DFT-r2SCAN predicts that ordered Hf₂.₅Zr₀.₅Ru₂ [P4/mmm] has an absorption of a small sphere in water (400 to 700 nm) of 12 μm²/μm³ and an absorption of a small sphere in water (700 to 1350 nm) of 4.8 μm²/μm³.
r2SCAN+rVV10 predicts that hafnium telluride (Hf₃Te₂) [I4/mmm] has an absorption of a small sphere in water (400 to 700 nm) of 9.7 μm²/μm³ and an absorption of a small sphere in water (700 to 1350 nm) of 6.0 μm²/μm³.
DFT-r2SCAN gives palladium silver arsenide (Pd₂AgAs) [P4/mmm] an absorption of a small sphere in water (400 to 700 nm) of 19 μm²/μm³ and an absorption of a small sphere in water (700 to 1350 nm) of 4.7 μm²/μm³.
r2SCAN+rVV10 gives silver telluride (Ag₂Te) [P42₁2] an absorption of a small sphere in water (400 to 700 nm) of 7.2 μm²/μm³ and an absorption of a small sphere in water (700 to 1350 nm) of 1.9 μm²/μm³.
DFT-r2SCAN gives MgV₂Ru₃ intermetallic [P4/mmm] an absorption of a small sphere in water (400 to 700 nm) of 6.8 μm²/μm³ and an absorption of a small sphere in water (700 to 1350 nm) of 2.3 μm²/μm³.
DFT-r2SCAN predicts that Hf3Ni20B6 [Fm-3m] has an absorption of a small sphere in water (400 to 700 nm) of 15 μm²/μm³ and an absorption of a small sphere in water (700 to 1350 nm) of 4.6 μm²/μm³.
DFT-r2SCAN predicts that nickel rhodium arsenide (NiRh₃As₂) [Ibam] has an absorption of a small sphere in water (400 to 700 nm) of 12 μm²/μm³ and an absorption of a small sphere in water (700 to 1350 nm) of 4.1 μm²/μm³.
DFT-r2SCAN predicts that titanium tantalum aluminum carbide (Ti₃TaAl₂C₂) [P3m1] has an absorption of a small sphere in water (400 to 700 nm) of 12 μm²/μm³ and an absorption of a small sphere in water (700 to 1350 nm) of 6.1 μm²/μm³.
DFT-r2SCAN gives scandium iridium antimonide (ScIrSb) [Pnma] an absorption of a small sphere in water (400 to 700 nm) of 13 μm²/μm³ and an absorption of a small sphere in water (700 to 1350 nm) of 6.7 μm²/μm³.
DFT-r2SCAN predicts that barium zinc germanide (Ba₂Zn₆Ge₃) [P6̄2m] has an absorption of a small sphere in water (400 to 700 nm) of 9.8 μm²/μm³ and an absorption of a small sphere in water (700 to 1350 nm) of 3.9 μm²/μm³.
r2SCAN+rVV10 gives nickel cobalt telluride (NiCo₂Te₆) [P3̄1m] an absorption of a small sphere in water (400 to 700 nm) of 17 μm²/μm³ and an absorption of a small sphere in water (700 to 1350 nm) of 5.5 μm²/μm³.
DFT-r2SCAN predicts that rhodium platinum phosphide (RhPtP) [Pcca] has an absorption of a small sphere in water (400 to 700 nm) of 18 μm²/μm³ and an absorption of a small sphere in water (700 to 1350 nm) of 5.5 μm²/μm³.
DFT-r2SCAN gives AgZn₄Ga intermetallic [C2/m] an absorption of a small sphere in water (400 to 700 nm) of 8.1 μm²/μm³ and an absorption of a small sphere in water (700 to 1350 nm) of 2.3 μm²/μm³.
DFT-r2SCAN predicts that HfZrAs2Te2 [Imm2] has an absorption of a small sphere in water (400 to 700 nm) of 10 μm²/μm³ and an absorption of a small sphere in water (700 to 1350 nm) of 5.2 μm²/μm³.
r2SCAN+rVV10 gives yttrium zinc telluride (Y₂ZnTe) [R3̄m] an absorption of a small sphere in water (400 to 700 nm) of 19 μm²/μm³ and an absorption of a small sphere in water (700 to 1350 nm) of 10 μm²/μm³.
DFT-r2SCAN gives yttrium cobalt iridium silicide (Y₂CoIrSi₄) [Amm2] an absorption of a small sphere in water (400 to 700 nm) of 19 μm²/μm³ and an absorption of a small sphere in water (700 to 1350 nm) of 7.1 μm²/μm³.
DFT-r2SCAN gives Zr₃Ni₂PdAl₃ intermetallic [P6̄2m] an absorption of a small sphere in water (400 to 700 nm) of 12 μm²/μm³ and an absorption of a small sphere in water (700 to 1350 nm) of 3.6 μm²/μm³.
DFT-r2SCAN predicts that Mg5In4Ga [P4/mmm] has an absorption of a small sphere in water (400 to 700 nm) of 6.2 μm²/μm³ and an absorption of a small sphere in water (700 to 1350 nm) of 2.8 μm²/μm³.
DFT-r2SCAN predicts that ordered CaPd₂As₁.₅P₀.₅ [P4̄m2] has an absorption of a small sphere in water (400 to 700 nm) of 31 μm²/μm³ and an absorption of a small sphere in water (700 to 1350 nm) of 4.8 μm²/μm³.
DFT-r2SCAN predicts that Zr₅Sb₃N [P6₃/mcm] has an absorption of a small sphere in water (400 to 700 nm) of 15 μm²/μm³ and an absorption of a small sphere in water (700 to 1350 nm) of 4.7 μm²/μm³.
DFT-r2SCAN gives LaMg2Pd2Sn2 [R-3m] an absorption of a small sphere in water (400 to 700 nm) of 19 μm²/μm³ and an absorption of a small sphere in water (700 to 1350 nm) of 11 μm²/μm³.
DFT-r2SCAN gives ScZrZn intermetallic [Cmcm] an absorption of a small sphere in water (400 to 700 nm) of 18 μm²/μm³ and an absorption of a small sphere in water (700 to 1350 nm) of 4.5 μm²/μm³.
r2SCAN+U gives Sr₂FeGeO₆ [Fm3̄m] an absorption of a small sphere in water (400 to 700 nm) of 12 μm²/μm³ and an absorption of a small sphere in water (700 to 1350 nm) of 22 μm²/μm³.
DFT-r2SCAN predicts that PtAgAu intermetallic [C2/m] has an absorption of a small sphere in water (400 to 700 nm) of 17 μm²/μm³ and an absorption of a small sphere in water (700 to 1350 nm) of 5.2 μm²/μm³.